Crystal & Symmetry & Functional & Unit cell volume [Å³] & Number of atoms in the cell \\
\hline
titanium disilicide (TiSi₂) & Fm-3m, no. 225 & LDA & 199.5 & 12 \\